Computed values

Formula & Symmetry & System & Functional & Remark & Result \\
\hline
Sr2PI & R-3m & - & DFT-r2SCAN & - & r2SCAN band gap without spin-orbit coupling 1.87 eV \\
PbRe$_{2}$O$_{6}$ & R-3m & - & DFT-r2SCAN & - & Pb 6s contribution to N(E$_{F}$) in states per eV per Pb atom 0.002; Pb 6p contribution to N(E$_{F}$) in states per eV per Pb atom 0.093; Re 5d contribution to N(E$_{F}$) in states per eV per Re atom 0.77; O 2p contribution to N(E$_{F}$) in states per eV per O atom 0.12 \\
CaSc$_{2}$S$_{3}$ & P-3m1 & - & DFT-r2SCAN & metallic, and in good metals electrons carry most of the heat & bulk/shear modulus ratio 1.66; v$_{l}$ 6.99 km/s; speed of sound (transverse waves) 4.04 km/s; mean sound speed 4.49 km/s; θ$_{D}$ 499 K; glass limit of κ$_{lat}$ 1.2 W m-1 K-1 \\
Bi$_{6}$TeO$_{12}$ & R-3 & substitutional Pb on the Bi site (PbBi), Δμ at the growth limit of lowest defect ΔH$_{f}$ & r2SCAN+rVV10 with HSE06 band edges & further charges may be stable & E$_{f}$(q = +1, E$_{F}$ = E$_{VBM}$) -0.22 eV; E$_{f}$(q = -1, E$_{F}$ = E$_{VBM}$) 1.99 eV \\
GaPSe4 & I-4 & at 300 K & r2SCAN+rVV10 & - & κ$_{L}$ along a 3.0 W m-1 K-1; lattice thermal conductivity along [010] 3.0 W m-1 K-1; κ$_{L}$ along c 4.6 W m-1 K-1 \\
Ca$_{3}$RhIn$_{3}$Sn$_{2}$ & P-62m & - & DFT-r2SCAN & - & L* value 79; a* value -2; b* value 8; C*$_{ab}$ 8 \\
Ba$_{3}$LaScS$_{6}$ & R-3c & - & r2SCAN+rVV10 shifted to the HSE06 gap & - & lowest photon energy with direct absorption coefficient α$_{dir}$ ≥ 1 μm⁻¹ 3.04 eV; computed energy difference ΔE (absorption onset minus band gap) 0.06 eV; lowest photon energy with direct absorption coefficient α$_{dir}$ ≥ 10 μm⁻¹ 3.21 eV; α at 589 nm (direct transitions only) 0.00 per μm; ideal solar conversion efficiency of a 0.5 micron thick PV cell without phonon-assisted absorption 4.0 % \\
Pt$_{2}$Si$_{3}$(10-10) on a HfSe$_{3}$(101) substrate & - & - & r2SCAN+rVV10 & this method failed a lab check: work of separation & interface separation energy 1.03 J/m² \\